Calculated properties

crystal	symmetry	case	theory	remark	energy of defect formation with the Fermi level at the gap centre [eV]
rhombohedral DyKS2	R-3m, rhombohedral	Ba_K center, in the growth limit that most favours this defect	r2SCAN+rVV10 with HSE06 band edges	-	-0.99
Ba2ScSbO6	Fm-3m	Si on Sb's site, in the growth that favours it most	r2SCAN with HSE06 band edges	further charges may be stable	1.62
mullite-type Al4Bi2O9	-	Cl_O center, 2d (0, 0.5, 0.5), growth limit minimizing the defect's ΔH_f	r2SCAN with HSE06 band edges	further charges may be stable	1.74
orthorhombic In2Ra2O5	Ima2, orthorhombic	Sn_In center, Wyckoff 4a (0, 0, 0.5), at the chemical potential limit that most favors the defect	r2SCAN with HSE06 band edges	-	-0.38